Calculated properties

crystal & symmetry & case & experiment & method & remark & result \\
\hline
TaMn4Ni15 & P4/mmm & - & - & r²SCAN & - & energy above hull 6 meV/atom; cohesive energy 4.76 eV/atom; states at Fermi level 0.46 per eV per atom; unenhanced Sommerfeld coefficient 22.0 mJ/(mol K²); density 9.36 g/cm³; formation energy with spin-orbit coupling -0.225 eV/atom \\
HfZr2Pd4Sb4 & Pm, no. 6 & - & - & r²SCAN & - & energy above hull 86 meV/atom; cohesive energy 4.75 eV/atom; states at Fermi level 0.18 per eV per atom; unenhanced Sommerfeld coefficient 4.7 mJ/(mol K²); density 9.19 g/cm³; formation energy with spin-orbit coupling -0.715 eV/atom \\
amorphous Zn38Ga35In27 oxide & - & - & - & r2SCAN+rVV10 & a learned potential made the glass & vibrational entropy at 300 K 2.63 k_B per atom; zero-point energy 63.0 meV/atom \\
Mg2Pt & I4/mcm & - & - & r²SCAN & - & heat capacity at constant pressure at 300 K 71.1 J/(mol K); specific heat at 300 K 0.292 J/(g K); electrons part of heat capacity 0.6 J/(mol K) \\
VNiC & P-62m, no. 189 & on the lattice of TiNiC & - & PBEsol+DMFT & - & electronic heat capacity coefficient γ 11.022 mJ/(mol K²) \\
YSc3S4 & Cmmm, no. 65 & - & - & r²SCAN & - & energy above hull 28 meV/atom; cohesive energy 5.63 eV/atom; states at Fermi level 0.50 per eV per atom; unenhanced Sommerfeld coefficient 9.44 mJ/(mol K²); density 3.94 g/cm³ \\
amorphous Ge–Si–Te–Se (24 at.% Ge, 10 at.% Si, 25 at.% Te and 41 at.% Se) & - & - & - & r2SCAN+rVV10 & a learned potential made the glass & vibrational entropy at 300 K 4.91 k_B per atom; zero-point energy 28.8 meV/atom \\
Cs4SiTe4 & P-43n, no. 218 & - & - & r2SCAN+rVV10 & - & isochoric heat capacity (50 K) 151.2 J/(mol K); isochoric heat capacity (100 K) 189.0 J/(mol K); isochoric heat capacity (200 K) 210.6 J/(mol K); isochoric heat capacity (298 K) 217.8 J/(mol K); isochoric heat capacity (600 K) 222.3 J/(mol K); isochoric heat capacity (1000 K) 224.1 J/(mol K) \\
ZrFe4Sb & F-43m & - & - & r²SCAN & - & energy above hull 130 meV/atom; cohesive energy 4.62 eV/atom; states at Fermi level 0.21 per eV per atom; unenhanced Sommerfeld coefficient 2.94 mJ/(mol K²); density 8.18 g/cm³; formation energy with spin-orbit coupling -0.140 eV/atom \\
Zr3Ti4As4 & Immm, no. 71 & - & - & r²SCAN & - & energy above hull 96 meV/atom; cohesive energy 5.31 eV/atom; states at Fermi level 0.54 per eV per atom; unenhanced Sommerfeld coefficient 14.0 mJ/(mol K²); density 6.48 g/cm³ \\
TaMn3 & R-3m, no. 166 & - & - & r²SCAN & - & energy above hull 138 meV/atom; cohesive energy 4.34 eV/atom; states at Fermi level 0.86 per eV per atom; unenhanced Sommerfeld coefficient 8.08 mJ/(mol K²); density 10.3 g/cm³; formation energy with spin-orbit coupling 0.069 eV/atom \\
CoInSn4 & P4/mmm, no. 123 & - & - & PBEsol+DMFT & - & electronic heat capacity coefficient γ 13.422 mJ/(mol K²) \\
Ca2VO3 & P-3m1 & - & - & harmonic phonons (r2SCAN, with PBEsol+U's Born charges) & - & most imaginary phonon (negative, or 0 if there is none) by r2SCAN 0 cm⁻¹; top of the phonon spectrum by r2SCAN 577 cm⁻¹; mean phonon frequency by r2SCAN 318 cm⁻¹; ratio of the lowest phonon gap's upper edge to its lower (1 if there is no gap) by r2SCAN 1; zero-point energy by r2SCAN 59.2 meV per atom; vibrational entropy at 298 K by r2SCAN 110.4 J/(mol K) \\
Ir2Co3PtAl2 & Pmmm, no. 47 & - & - & PBEsol+DMFT & - & electronic heat capacity coefficient γ 54.920 mJ/(mol K²) \\
Li3FeO3 & Pnma & - & - & harmonic phonons (r2SCAN+U, with PBEsol+U's Born charges) & - & ratio of the lowest phonon gap's upper edge to its lower (1 if there is no gap) by r2SCAN+U 1.07; zero-point energy by r2SCAN+U 73.2 meV per atom; vibrational entropy at 298 K by r2SCAN+U 107.1 J/(mol K); harmonic heat capacity at 298 K by r2SCAN+U 128.1 J/(mol K) \\
SrFe2SiP & I4mm, no. 107 & on the lattice of CaFe2SiP & - & PBEsol+DMFT & - & electronic heat capacity coefficient γ 9.720 mJ/(mol K²) \\
Nb3Si & I-4, no. 82 & - & - & r²SCAN & - & vibrational entropy (50 K) 8.0 J/(mol K); vibrational entropy (100 K) 33.2 J/(mol K); vibrational entropy (200 K) 80.4 J/(mol K); vibrational entropy (298 K) 114.8 J/(mol K); vibrational entropy (600 K) 180.8 J/(mol K); vibrational entropy (1000 K) 231.2 J/(mol K) \\
Al2SiS & I-42d & - & - & PBEsol & - & lowest optical phonon at the zone centre (negative if imaginary) 108.5 cm⁻¹; mean electronic relative permittivity 10.31; mean linear thermal expansion coefficient at 300 K 3.407 10⁻⁶/K; mean Grüneisen parameter at 300 K 0.428; heat capacity at constant pressure at 300 K 85.32 J/(mol K); entropy at 298.15 K 97.12 J/(mol K) \\
testibiopalladite (PdSbTe) & - & - & - & r²SCAN & - & vibrational entropy (50 K) 16.5 J/(mol K); vibrational entropy (100 K) 48.6 J/(mol K); vibrational entropy (200 K) 93.6 J/(mol K); vibrational entropy (298 K) 122.1 J/(mol K); vibrational entropy (600 K) 173.7 J/(mol K); vibrational entropy (1000 K) 211.5 J/(mol K) \\
SrPdIn3 & I4mm, no. 107 & - & - & r²SCAN & - & energy above hull 27 meV/atom; cohesive energy 3.21 eV/atom; states at Fermi level 0.43 per eV per atom; unenhanced Sommerfeld coefficient 5.00 mJ/(mol K²); density 6.95 g/cm³ \\
HfZrO4 & I41/a, no. 88 & - & - & PBEsol & - & mean linear thermal expansion coefficient at 300 K 11.67 10⁻⁶/K; mean Grüneisen parameter at 300 K 2.347; heat capacity at constant pressure at 300 K 116.46 J/(mol K); entropy at 298.15 K 118.08 J/(mol K) \\
Ca6Zn5In & Cmmm & - & - & r²SCAN & - & energy above hull 41 meV/atom; cohesive energy 2.14 eV/atom; states at Fermi level 0.60 per eV per atom; unenhanced Sommerfeld coefficient 16.8 mJ/(mol K²); density 3.76 g/cm³ \\
NbCoNiAl & F-43m, no. 216 & +2% uniaxial strain along [111], other dimensions held & - & PBEsol+DMFT & - & electronic heat capacity coefficient γ 18.596 mJ/(mol K²) \\
amorphous ITZO (In:Sn:Zn = 34:34:32) & - & - & - & r2SCAN+rVV10 & a learned potential made the glass & vibrational entropy at 300 K 2.61 k_B per atom; zero-point energy 62.6 meV/atom \\
amorphous Ni–Al–Nb–Ta (61 at.% Ni, 25 at.% Al, 9 at.% Nb and 5 at.% Ta) & - & - & - & r²SCAN & a learned potential made the glass; some cells are partly ordered & vibrational entropy at 300 K 3.49 k_B per atom; zero-point energy 38.9 meV/atom \\
α-AgGaO2 & R-3m & - & - & r2SCAN, harmonic, at constant volume & - & harmonic heat capacity at 298 K by r2SCAN 79.2 J/(mol K) \\
La5Ni6Ga11 & Cmmm, no. 65 & - & - & r²SCAN & - & energy above hull 51 meV/atom; cohesive energy 4.19 eV/atom; states at Fermi level 0.35 per eV per atom; unenhanced Sommerfeld coefficient 18.0 mJ/(mol K²); density 7.48 g/cm³ \\
TiNb2P & Cmcm, no. 63 & - & - & r²SCAN & - & energy above hull 56 meV/atom; cohesive energy 6.00 eV/atom; states at Fermi level 0.52 per eV per atom; unenhanced Sommerfeld coefficient 4.84 mJ/(mol K²); density 6.70 g/cm³ \\
Cs2RbFe(CN)6 & P21/c, no. 14 & - & - & r²SCAN & - & isochoric heat capacity (50 K) 120 J/(mol K); isochoric heat capacity (100 K) 184 J/(mol K); isochoric heat capacity (200 K) 262 J/(mol K); isochoric heat capacity (298 K) 301 J/(mol K); isochoric heat capacity (600 K) 342 J/(mol K); isochoric heat capacity (1000 K) 368 J/(mol K) \\
Y3(BO3)S3 & P-1, no. 2 & - & - & r²SCAN & - & isochoric heat capacity (50 K) 35 J/(mol K); isochoric heat capacity (100 K) 100 J/(mol K); isochoric heat capacity (200 K) 167 J/(mol K); isochoric heat capacity (298 K) 195 J/(mol K); isochoric heat capacity (600 K) 229 J/(mol K); isochoric heat capacity (1000 K) 241 J/(mol K) \\
LaYZnGa & F-43m, no. 216 & - & - & r²SCAN & - & energy above hull 48 meV/atom; cohesive energy 3.59 eV/atom; states at Fermi level 0.74 per eV per atom; unenhanced Sommerfeld coefficient 7.00 mJ/(mol K²); density 6.08 g/cm³ \\
CuSe & F-43m, no. 216 & - & CuSe (P63/mmc): cohesive energy 603 kJ/mol, or 3.12 eV per atom (heats of formation), density 6 g/cm³ & r²SCAN & - & energy above hull 15 meV/atom; cohesive energy 3.40 eV/atom; states at Fermi level 0.81 per eV per atom; unenhanced Sommerfeld coefficient 3.82 mJ/(mol K²); density 5.88 g/cm³ \\